When CLa<sub>3</sub>Sn (space group Pm-3m) is calculated with r2SCAN+rVV10, harmonic, the ratio of the lowest phonon gap's upper edge to its lower (1 if there is no gap) by r2SCAN is 1.15, the zero-point energy by r2SCAN is 23.8 meV per atom and the vibrational entropy at 298 K by r2SCAN is 215.0 J/(mol K). We ran r2SCAN+rVV10, harmonic on CF<sub>2</sub>Ti<sub>2</sub> MXene and found that its ratio of the lowest phonon gap's upper edge to its lower (1 if there is no gap) by r2SCAN is 1.11, its zero-point energy by r2SCAN is 67.4 meV per atom and its vibrational entropy at 298 K by r2SCAN is 86.0 J/(mol K). We ran r2SCAN, harmonic on hexagonal lutetium hydroxide (Lu(OH)3) and found that its ratio of the lowest phonon gap's upper edge to its lower (1 if there is no gap) by r2SCAN is 4.35, its zero-point energy by r2SCAN is 166.1 meV per atom and its vibrational entropy at 298 K by r2SCAN is 104.3 J/(mol K). We ran r2SCAN, harmonic on H<sub>2</sub>Li<sub>2</sub>Pt (space group Immm) and found that its ratio of the lowest phonon gap's upper edge to its lower (1 if there is no gap) by r2SCAN is 2.56, its zero-point energy by r2SCAN is 106.7 meV per atom and its vibrational entropy at 298 K by r2SCAN is 88.0 J/(mol K). When rock salt scandium monoselenide (ScSe) is calculated with r2SCAN, harmonic, the ratio of the lowest phonon gap's upper edge to its lower (1 if there is no gap) by r2SCAN is 1, the zero-point energy by r2SCAN is 28.6 meV per atom and the vibrational entropy at 298 K by r2SCAN is 70.8 J/(mol K). When cesium periodate (CsIO<sub>4</sub>) (space group I4<sub>1</sub>/a) is calculated with r2SCAN, harmonic, the ratio of the lowest phonon gap's upper edge to its lower (1 if there is no gap) by r2SCAN is 2.02, the zero-point energy by r2SCAN is 56.8 meV per atom and the vibrational entropy at 298 K by r2SCAN is 194.4 J/(mol K). Measurements on CsIO4 (Pnma) find a standard entropy of 184 J/(mol K). We ran r2SCAN+rVV10, harmonic on MgBe2P2 (space group P-3m1) and found that its ratio of the lowest phonon gap's upper edge to its lower (1 if there is no gap) by r2SCAN is 1.09, its zero-point energy by r2SCAN is 62.1 meV per atom and its vibrational entropy at 298 K by r2SCAN is 92.0 J/(mol K). When B<sub>6</sub>ThZr<sub>2</sub> (space group P6/mmm) is calculated with r2SCAN, harmonic, the ratio of the lowest phonon gap's upper edge to its lower (1 if there is no gap) by r2SCAN is 1.33, the zero-point energy by r2SCAN is 83.5 meV per atom and the vibrational entropy at 298 K by r2SCAN is 126.9 J/(mol K). When Co<sub>4</sub>Pa<sub>3</sub>Sn<sub>4</sub>Th (space group P-43m) is calculated with r2SCAN, harmonic, the ratio of the lowest phonon gap's upper edge to its lower (1 if there is no gap) by r2SCAN is 1.05, the zero-point energy by r2SCAN is 22.5 meV per atom and the vibrational entropy at 298 K by r2SCAN is 492 J/(mol K). When BaHg<sub>2</sub>Pb<sub>2</sub> (space group I4/mmm) (element: Ba) is calculated with r2SCAN, harmonic, the ratio of the lowest phonon gap's upper edge to its lower (1 if there is no gap) by r2SCAN is 1.31, the zero-point energy by r2SCAN is 11.2 meV per atom, the vibrational entropy at 298 K by r2SCAN is 294.0 J/(mol K), the mean frequency of Ba's vibrations by r2SCAN is 56 cm⁻¹, the mean force constant of Ba by r2SCAN is 27 N/m and the root-mean-square displacement of Ba along one axis at 0 K by r2SCAN is 0.0485 Å. When lithium thulium oxide (LiTmO<sub>2</sub>) (space group I4<sub>1</sub>/amd) is calculated with r2SCAN, harmonic, the ratio of the lowest phonon gap's upper edge to its lower (1 if there is no gap) by r2SCAN is 1, the zero-point energy by r2SCAN is 55.9 meV per atom and the vibrational entropy at 298 K by r2SCAN is 91.2 J/(mol K). When F<sub>6</sub>InNb (space group R-3) is calculated with r2SCAN+rVV10, harmonic, the ratio of the lowest phonon gap's upper edge to its lower (1 if there is no gap) by r2SCAN is 1.08, the zero-point energy by r2SCAN is 46.5 meV per atom and the vibrational entropy at 298 K by r2SCAN is 268.0 J/(mol K).